Calculated properties

* Pm-3m Ba3SnO(110) on F-43m CdSe(110): r2SCAN+rVV10 shortest nearest-neighbor distance across the interface 2.75 Å, interface dipole Δ -3.04 eV
* I4mm Pb2ZrTiO6(100) [perovskite (110)] on Fd-3m Si(100): r2SCAN+rVV10 shortest nearest-neighbor distance across the interface 1.66 Å
* ScS(100)/Bi2Sn2O7(110) junction: r2SCAN+rVV10 shortest nearest-neighbor distance across the interface 1.94 Å, interface dipole Δ -1.26 eV
* PdHg(110)/AlAs(110) junction: r2SCAN+rVV10 shortest nearest-neighbor distance across the interface 2.46 Å, interface dipole Δ -0.285 eV
* Pm-3m PrHg(100) on Cmc21 Sr2Nb2O7(010): r2SCAN+rVV10 shortest nearest-neighbor distance across the interface 2.26 Å, interface dipole Δ -0.441 eV
* VTc(110)/CuBS2(101) junction: r2SCAN+rVV10 shortest nearest-neighbor distance across the interface 2.34 Å, interface dipole Δ 0.68 eV
* YGe(010)/GeSe(100) junction: r2SCAN+rVV10 shortest nearest-neighbor distance across the interface 2.46 Å, interface dipole Δ -1.43 eV
* TmMg(110)/Lu2O3(110) junction: r2SCAN+rVV10 shortest nearest-neighbor distance across the interface 2.11 Å, interface dipole Δ 2.61 eV
* LaRu2(110)/InAs(110) junction: r2SCAN+rVV10 shortest nearest-neighbor distance across the interface 2.42 Å, interface dipole Δ -0.712 eV
* Ta2AlC(0001)/BaSrTi2O6(100) [perovskite (110)] junction: r2SCAN+rVV10 shortest nearest-neighbor distance across the interface 2.13 Å, interface dipole Δ 1.35 eV
* TiN(100)/rhombohedral InSe(0001) junction: r2SCAN+rVV10 shortest nearest-neighbor distance across the interface 3.03 Å, interface dipole Δ -1.33 eV
* P-43m Cu3TaS4(110) on P-4m2 AlGaAs2(112) [zincblende (110)]: r2SCAN+rVV10 shortest nearest-neighbor distance across the interface 2.31 Å
* ScPd3(110)/SrF2(110) junction: r2SCAN+rVV10 shortest nearest-neighbor distance across the interface 2.25 Å, interface dipole Δ 2.34 eV
* CuAl(001)/RbTbS2(10-14) junction: r2SCAN+rVV10 shortest nearest-neighbor distance across the interface 2.25 Å, interface dipole Δ 1.49 eV
* P-4m2 InGaP2(001) [zincblende (100)] on F-43m ZnSe(100), fit 2: r2SCAN+rVV10 distance between the closest film and substrate atoms 2.32 Å
* Er(10-11)/Ba2Bi2O5(011) junction: r2SCAN+rVV10 shortest nearest-neighbor distance across the interface 2.07 Å, interface dipole Δ 0.99 eV
* Im-3m Nb(110) on I4/mcm TlSe(110): r2SCAN+rVV10 shortest nearest-neighbor distance across the interface 2.51 Å, interface dipole Δ 0.818 eV
* SiO2(001) (I-42d)/ZnGeAs2(100) junction: r2SCAN+rVV10 shortest nearest-neighbor distance across the interface 1.79 Å
* Pm-3m ScAl3(111) on R-3m MgAl2Se4(0001): r2SCAN+rVV10 shortest nearest-neighbor distance across the interface 3.36 Å, interface dipole Δ 0.40 eV
* TbMg(100)/GeSe(001) junction, lattice match 4: r2SCAN+rVV10 shortest nearest-neighbor distance across the interface 2.75 Å, interface dipole Δ -1.39 eV
* Y2Ge2O7(001)/BeS(100) junction: r2SCAN+rVV10 shortest nearest-neighbor distance across the interface 1.53 Å
* P63/mmc TaS2(0001) on Pnma GdScO3(001): r2SCAN+rVV10 shortest nearest-neighbor distance across the interface 1.59 Å, interface dipole Δ 1.07 eV
* CoSi(111)/hexagonal MoS2(0001) junction: r2SCAN+rVV10 shortest nearest-neighbor distance across the interface 2.21 Å, interface dipole Δ -0.131 eV
* Ru(10-10)/Sr2TiO4(001) junction: r2SCAN+rVV10 shortest nearest-neighbor distance across the interface 2.12 Å, interface dipole Δ 3.10 eV